Calculated properties

r2SCAN predicts that CrFe2PtN [P4/mmm] has a distance to the convex hull of 180 meV/atom, a cohesive energy per atom of 4.97 eV/atom, a density of states at the Fermi energy of 0.47 per eV per atom, a bare Sommerfeld coefficient of 5.60 mJ/(mol K²), a D_calc of 10.46 g cm⁻³ and a DFT+SOC formation energy of -0.308 eV/atom.
r2SCAN predicts that TbZn3 [Pnma] has a distance to the convex hull of 0.0 meV/atom, a density of states at the Fermi energy of 0.43 per eV per atom, a bare Sommerfeld coefficient of 4.08 mJ/(mol K²) and a D_calc of 8.17 g cm⁻³.
r2SCAN predicts that Li2CdGe [Fm-3m] has a distance to the convex hull of 77 meV/atom, a cohesive energy per atom of 2.28 eV/atom, a density of states at the Fermi energy of 0.32 per eV per atom, a bare Sommerfeld coefficient of 2.96 mJ/(mol K²) and a D_calc of 5.08 g cm⁻³.
r2SCAN gives BaZr2N3 [Immm] a distance to the convex hull of 46 meV/atom, a cohesive energy per atom of 6.26 eV/atom, a density of states at the Fermi energy of 0.28 per eV per atom, a bare Sommerfeld coefficient of 3.96 mJ/(mol K²) and a D_calc of 6.33 g cm⁻³.
r2SCAN predicts that TaFe3Ni12 [P4/mmm] has a distance to the convex hull of 20 meV/atom, a cohesive energy per atom of 5.02 eV/atom, a density of states at the Fermi energy of 0.55 per eV per atom, a bare Sommerfeld coefficient of 20.6 mJ/(mol K²), a D_calc of 9.79 g cm⁻³ and a DFT+SOC formation energy of -0.164 eV/atom.
r2SCAN gives Sc6PdAs2Se3 [C2/m] a distance to the convex hull of 67 meV/atom, a cohesive energy per atom of 5.03 eV/atom, a density of states at the Fermi energy of 0.52 per eV per atom, a bare Sommerfeld coefficient of 14.6 mJ/(mol K²) and a D_calc of 5.16 g cm⁻³.
r2SCAN gives Ti3NbPd12 [P4/mmm] a distance to the convex hull of 42 meV/atom, a cohesive energy per atom of 4.92 eV/atom, a density of states at the Fermi energy of 0.59 per eV per atom, a bare Sommerfeld coefficient of 22.2 mJ/(mol K²) and a D_calc of 10.53 g cm⁻³.
r2SCAN predicts that Ag2Al3 [Immm] has a distance to the convex hull of 25 meV/atom, a cohesive energy per atom of 3.31 eV/atom, a density of states at the Fermi energy of 0.33 per eV per atom, a bare Sommerfeld coefficient of 3.85 mJ/(mol K²) and a D_calc of 6.03 g cm⁻³.
r²SCAN+rVV10 gives In6Te7 [P21/m] a distance to the convex hull of 55 meV/atom, a cohesive energy per atom of 2.95 eV/atom, a density of states at the Fermi energy of 0.04 per eV per atom, a bare Sommerfeld coefficient of 1.2 mJ/(mol K²), a D_calc of 6.48 g cm⁻³ and a DFT+SOC formation energy of -0.374 eV/atom.
r2SCAN gives Ni2AuTe3 [P-3m1] a distance to the convex hull of 79 meV/atom, a cohesive energy per atom of 3.36 eV/atom, a density of states at the Fermi energy of 0.33 per eV per atom, a bare Sommerfeld coefficient of 4.74 mJ/(mol K²), a D_calc of 8.99 g cm⁻³ and a DFT+SOC formation energy of -0.092 eV/atom.
r²SCAN+rVV10 predicts that Y6MnTe2 [P-62m] has a distance to the convex hull of 5 meV/atom, a cohesive energy per atom of 4.56 eV/atom, a density of states at the Fermi energy of 0.54 per eV per atom, a bare Sommerfeld coefficient of 11.43 mJ/(mol K²), a D_calc of 5.66 g cm⁻³ and a DFT+SOC formation energy of -0.723 eV/atom.
r2SCAN predicts that Y3Ag2Au [P-3m1] has a distance to the convex hull of 4 meV/atom, a cohesive energy per atom of 4.12 eV/atom, a density of states at the Fermi energy of 0.59 per eV per atom, a bare Sommerfeld coefficient of 8.34 mJ/(mol K²), a D_calc of 8.01 g cm⁻³ and a DFT+SOC formation energy of -0.545 eV/atom.